Simulation summary

formula	symmetry	functional	unit cell volume (4 atoms) [Å³]	volume per atom [Å³]
wurtzite indium mononitride	P6$_3$mc, hexagonal	DFT (PBEsol)	61.58	15.40